Compound, Symmetry, Theory, Result
V2CSe2, R-3m, HSE06+D3(BJ), conventional cell volume (hexagonal axes) 207.7 Å³; number of atoms in the cell 15
tetragonal CaLaSeS, "P4mm, no. 99", HISS, cell volume V 206.8 Å³; number of atoms in the cell 8
rhombohedral Sm6IrO12, "R-3, no. 148", SevenNet-0 (machine-learned potential), unit cell volume (hexagonal axes) 845.0 Å³; number of formula units Z 3
monoclinic SmNi2B2, "C2/c, no. 15", PBE, cell volume (Z = 4) 250.6 Å³
monoclinic NaSrAuSe2, "P2/c, no. 13", r2SCAN+rVV10, unit cell volume 269.3 Å³; number of formula units Z 2
Ba2Ag2ZnO2Se2, I4/mmm, SevenNet-l3i5 (machine-learned potential), unit cell volume (18 atoms) 371.7 Å³
tetragonal TaRh, "P4/mmm, no. 123", PBEsol, conventional cell volume (2 atoms) 30.75 Å³; volume per atom 15.38 Å³
hexagonal AlP (aluminum monophosphide), "P6_3/mmc, no. 194", optB88-vdW, unit cell volume 101.2 Å³; number of formula units Z 2
hessite (disilver telluride), -, PET-OMat-S (machine-learned potential), cell volume (Z = 4) 282.0 Å³; volume per atom 23.50 Å³
orthorhombic CuHCl2F, "Pnma, no. 62", r2SCAN, unit cell volume (Z = 4) 361.8 Å³
orthorhombic Sr2CdAs2, "Cmc2_1, no. 36", HISS, unit cell volume 577.6 Å³; number of atoms in the cell 20
monoclinic Sn2CdSeTe2, "C2, no. 5", PBEsol, unit cell volume (12 atoms) 337.0 Å³; volume per atom 28.08 Å³